crystal  space group  case  method  result  lab value
tetragonal RhIn2  P4/mmm, #123  -  LDA (VWN)  calculated band gap Eg 0.00 eV  -
SrCa4Se5  C2/m  (101) surface, ending in SrCa4Se5 over SrCa4Se5  r2SCAN+rVV10  mean tensile surface stress (τ11 + τ22)/2 0.9 N/m  -
tetragonal Ti2Co2Pd  P4/mbm, #127  -  PET-OMat-S (machine-learned potential)  formation energy per atom -0.42 eV/atom  -
GaAs0.4375P0.5625/In0.0625Ga0.9375As grown on GaAs(001)  -  -  HSE06+SOC  conduction band offset ΔEc (positive if lower in GaAs0.4375P0.5625) -0.329 eV; valence band offset ΔEv (positive if lower in In0.0625Ga0.9375As) -0.190 eV; calculated Eg(GaAs0.4375P0.5625) 1.711 eV; calculated Eg(In0.0625Ga0.9375As) 1.191 eV  -
InBP2  P3m1  (11-20) surface, 3.6 Å film  r²SCAN  mean distance to the closest neighbouring atom 2.099 Å; geometric slab thickness excluding atomic radii 2.982 Å; minimum interatomic distance 1.862 Å  -
monoclinic Cs2NaAsS4  C2/m, #12  -  r2SCAN+rVV10  ⟨V_Bader⟩(Cs) 38.7 Å3; ⟨V_Bader⟩(Na) 10.0 Å3; ⟨V_Bader⟩(As) 14.2 Å3; ⟨V_Bader⟩(S) 36.3 Å3  -
trigonal CsAgSnCl6(11-20)  P312, #149  d_slab = 13.6 Å  HSE  conduction band minimum below the vacuum level 4.37 eV  -
zinc orthosilicate-III  -  -1% biaxial strain parallel to (010)  GGA-PBEsol  calculated min. direct gap 2.742 eV  unstrained Zn2SiO4 (willemite, R-3): band gap 5.4 eV
rhombohedral dimanganese trioxide  R-3, #148  -  SCAN+rVV10  calculated band gap Eg 0.00 eV  Mn2O3 (ζ, perovskite, P-1): band gap 0.45 eV (direct)
film of Ag(110) on FeSi2(110), lattice match 3  -  -  r2SCAN+rVV10  shortest film–substrate distance 2.36 Å; dipole-induced potential shift at the interface -0.716 eV  -
In2AlSb3  I-4m2  -  r2SCAN+rVV10  average volume per atom 32.7 Å³/atom  -
cubic copper(I) tetracyanoborate  P-43m, #215  -  r2SCAN shifted to the HSE06 gap  direct absorption onset at α = 10 μm⁻¹ 4.99 eV; α at 589 nm (direct transitions only) 0.00 per μm; limiting efficiency of a 0.5-micrometre-thick solar cell based on the direct absorption spectrum 0.0 %  -
tetragonal Ag3F4  I4/mmm, #139  -  r²SCAN  ρλ product along the least favorable axis 24.9 ×10⁻¹⁶ Ω m²; transport spin polarisation -95 %  -
Sr2YFe3O8  P4/mmm  -  r2SCAN+U and HSE06  static dielectric constant ε0 21.3  -
monoclinic Sc8ZrN6  C2/m, #12  -  r²SCAN  average surface energy of the equilibrium crystal shape 1.41 J/m²; percentage of total facet area from the dominant form in the equilibrium morphology 65 %; Wulff shape flatness 1.031; elongation of the equilibrium crystal habit 1.01; particle sphericity from the Wulff construction 0.83; formation energy of a 5-nanometer particle -1.544 eV/atom  -
triclinic Rb2Li2ZrS4  P1, #1  -  GGA-PBEsol  density 2.865 g/cc; mean distance to the closest neighbouring atom 2.560 Å; lattice parameter a 7.314 Å; b-axis length 8.274 Å; c lattice constant 8.463 Å  -